Q: What does r²SCAN give for Bi3TaO7 [C2221]?
A: The theoretical direct gap E$_g$,dir with spin-orbit coupling included is 2.43 eV.

Q: What does r2SCAN+rVV10 give for orthorhombic K$_3$Al$_2$Sb$_3$ [Cmcm, #63]?
A: The theoretical direct gap E$_g$,dir with spin-orbit coupling included is 0.81 eV.

Q: What does r²SCAN give for Pb2O(CO3) [P212121]?
A: The theoretical direct gap E$_g$,dir with spin-orbit coupling included is 3.61 eV.

Task: estimate the r²SCAN result for rhombohedral AgAuF$_6$ [R$\bar{3}$, #148].
Answer: theoretical direct gap E$_g$,dir with spin-orbit coupling included 1.06 eV

Task: estimate the r2SCAN+rVV10 result for monoclinic BiAlS$_3$ [P2$_1$/c, #14].
Answer: theoretical direct gap E$_g$,dir with spin-orbit coupling included 2.01 eV

Task: estimate the r²SCAN result for K2PtH6 [Fm-3m].
Answer: theoretical direct gap E$_g$,dir with spin-orbit coupling included 4.32 eV

Task: estimate the r²SCAN result for rhombohedral K$_3$Bi$_3$SnO$_8$ [R$\bar{3}$m, #166].
Answer: theoretical direct gap E$_g$,dir with spin-orbit coupling included 1.80 eV

Q: What does r2SCAN+rVV10 give for orthorhombic Sr$_2$ScGaTe$_5$ [Cmc2$_1$, #36]?
A: The theoretical direct gap E$_g$,dir with spin-orbit coupling included is 0.70 eV.

Q: What does r2SCAN+rVV10 give for rhombohedral ThOBr [R$\bar{3}$m, #166]?
A: The theoretical direct gap E$_g$,dir with spin-orbit coupling included is 1.04 eV.

Q: What does r2SCAN+rVV10 give for tetragonal Ra$_4$PbSe$_5$ [I4, #79]?
A: The theoretical direct gap E$_g$,dir with spin-orbit coupling included is 2.44 eV.

Q: What does r2SCAN+rVV10 give for cubic CsPbBr$_3$?
A: The theoretical direct gap E$_g$,dir with spin-orbit coupling included is 0.62 eV.

Q: What does r2SCAN+rVV10 give for C8H16O6S4Sn [C2/c]?
A: The theoretical direct gap E$_g$,dir with spin-orbit coupling included is 3.85 eV.

Q: What does r²SCAN give for NbIrZn2 [F-43m]?
A: The theoretical direct gap E$_g$,dir with spin-orbit coupling included is 1.16 eV.

Task: estimate the r2SCAN+rVV10 result for Na3Tl3SnI8 [R-3m].
Answer: theoretical direct gap E$_g$,dir with spin-orbit coupling included 2.72 eV

Q: What does r²SCAN give for K2UO2S2 [C2/m]?
A: The theoretical direct gap E$_g$,dir with spin-orbit coupling included is 1.35 eV.

Experiment gives BaTa2O6 (tetragonal, P4/mbm) a band gap of 3.8 eV.
Q: What does r²SCAN give for trigonal BaTa$_2$O$_6$ [P$\bar{3}$1m, #162]?
A: The theoretical direct gap E$_g$,dir with spin-orbit coupling included is 4.93 eV.

Task: estimate the r²SCAN result for Li3Mg2AuO6 [C2/m].
Answer: theoretical direct gap E$_g$,dir with spin-orbit coupling included 2.52 eV

Q: What does r²SCAN give for LaAc(AsO4)2 [I-4m2]?
A: The theoretical direct gap E$_g$,dir with spin-orbit coupling included is 4.80 eV.